Simulation summary

Q: What does r2SCAN give for GaFe$_6$Mn (space group No. 225)?
A: The E$_{form}$ is 0.00 eV/atom.

Task: estimate the PBE result for TeSe (space group No. 123).
Answer: E$_{form}$ 0.10 eV/atom

Q: What does HSE06 give for CuCaN (space group No. 139) (NSP calculation)?
A: The E$_{form}$ is -0.53 eV/atom.

Task: estimate the r2SCAN+rVV10 result for InAu$_3$Sb$_2$ (space group No. 194).
Answer: E$_{form}$ -0.08 eV/atom

Q: What does r2SCAN+rVV10 give for SiGe (space group No. 44)?
A: The E$_{form}$ is 0.13 eV/atom.

Task: estimate the r2SCAN+rVV10 result for AsTe$_3$ (space group No. 5) (NSP calculation).
Answer: E$_{form}$ 0.04 eV/atom

Task: estimate the r2SCAN result for BaGeSi (space group P3m1).
Answer: E$_{form}$ -0.50 eV/atom

Task: estimate the r2SCAN+rVV10 result for HfMg$_2$B$_6$ (space group No. 191).
Answer: E$_{form}$ -0.46 eV/atom

Q: What does r2SCAN give for Sn$_2$Ga$_2$BaCs (space group No. 194)?
A: The E$_{form}$ is -0.48 eV/atom.

Task: estimate the LDA result for Al2Ir (space group P4/mmm).
Answer: E$_{form}$ -0.66 eV/atom

Q: What does r2SCAN+rVV10 give for Ca2CrN3 (space group P-1)?
A: The E$_{form}$ is -1.21 eV/atom.

Q: What does r2SCAN give for LiGe (space group No. 123)?
A: The E$_{form}$ is -0.26 eV/atom.

Task: estimate the PBE result for Ru$_4$LaCsGe$_4$ (space group No. 123).
Answer: E$_{form}$ -0.36 eV/atom

Task: estimate the r2SCAN+rVV10 result for Bi2CuO2I3 (space group C2221).
Answer: E$_{form}$ -0.81 eV/atom

Q: What does r2SCAN give for Nb$_4$Ta$_3$B$_2$C$_6$ (space group No. 166)?
A: The E$_{form}$ is -0.70 eV/atom.

Task: estimate the LDA result for CuGeP$_2$ (space group No. 122).
Answer: E$_{form}$ -0.07 eV/atom

Task: estimate the r2SCAN+rVV10 result for Bi$_7$O$_6$S$_2$F$_5$ (space group No. 8).
Answer: E$_{form}$ -1.69 eV/atom

Q: What does PBEsol give for AlPt$_4$Si (space group No. 129)?
A: The E$_{form}$ is -0.78 eV/atom.

Task: estimate the r2SCAN result for NaRhSe2 (space group R-3m).
Answer: E$_{form}$ -0.83 eV/atom

As measured, Hf2Si (I4/mcm) has a formation enthalpy of -188.3 kJ/mol.
Task: estimate the PBEsol result for dihafnium silicide (Hf$_2$Si) (space group No. 140).
Answer: E$_{form}$ -0.80 eV/atom

Task: estimate the r2SCAN result for AuGd (space group No. 63).
Answer: E$_{form}$ -0.88 eV/atom

Q: What does r2SCAN give for LiSm2IrO6 (space group P21/c)?
A: The E$_{form}$ is -2.58 eV/atom.

Q: What does r2SCAN+U give for CrNiF$_6$ (space group No. 148)?
A: The E$_{form}$ is -2.53 eV/atom.

Task: estimate the r2SCAN result for ThCaH$_6$ (space group No. 166).
Answer: E$_{form}$ -0.60 eV/atom

Q: What does HSE06 give for Li$_2$PO$_2$N (space group No. 36)?
A: The E$_{form}$ is -1.98 eV/atom.

Q: What does r2SCAN+rVV10 give for MgBiO$_2$Br (space group No. 99)?
A: The E$_{form}$ is -1.92 eV/atom.

Task: estimate the r2SCAN result for Nb$_8$AsSe (space group No. 11).
Answer: E$_{form}$ -0.35 eV/atom

Experimentally, AlCu (C2/m) has a formation enthalpy of -9.8 kcal/mol (298 K).
Q: What does PBEsol give for AlCu (space group No. 123)?
A: The E$_{form}$ is -0.17 eV/atom.

Q: What does r2SCAN give for CdMg$_2$CaS$_4$ (space group No. 31)?
A: The E$_{form}$ is -1.56 eV/atom.

Task: estimate the r2SCAN result for Zn2SiSe4 (space group I-4).
Answer: E$_{form}$ -0.69 eV/atom

Task: estimate the r2SCAN result for RuCaN (space group No. 131).
Answer: E$_{form}$ -0.54 eV/atom

Q: What does r2SCAN give for Pd$_2$Sr$_3$LiH$_9$ (space group No. 123)?
A: The E$_{form}$ is -0.58 eV/atom.